- Al₂CoLa₅ (No. 55): r2SCAN net moment 0.00 μB/formula unit
- TiU₂Tl₃Se₆ (No. 12): r2SCAN+rVV10 net magnetic moment 7.00 μB/formula unit
- NbVSn2S6Se2 (Cm): PBEsol (remark: another spin order may be lower) total magnetic moment 1.15 μB per formula unit
- IrFe₄Ta (No. 216): r2SCAN total magnetic moment 9.89 μB/formula unit
- beta-Li2TiO3 (C2/c): HSE06 magnetic moment per formula unit 0.00 μB
- LaEu2O4Br (R-3m): r2SCAN total magnetic moment 12.0 μB per formula unit
- WRuLiO₆ (No. 146): r2SCAN total magnetization per formula unit 0.00 Bohr magnetons
- TaTiO₄ (No. 109): HSE06 (remark: other calculations of this phase find no net moment) total magnetic moment per formula unit 1.00 μB
- Ni₈PtMn₃ (No. 12): r2SCAN (remark: another spin order may be lower) magnetic moment 16.14 μB/formula unit
- TaCo2Al (Fm-3m): LAK M_tot 2.0 μB per formula unit
- MoLu₃O₆ (No. 148): mBEEF (remark: another spin order may be lower) total magnetization per formula unit 3.00 Bohr magnetons
- U₂SbN₂ (No. 164): HSE06 (remark: another spin order may be lower) M_tot 3.06 μB per formula unit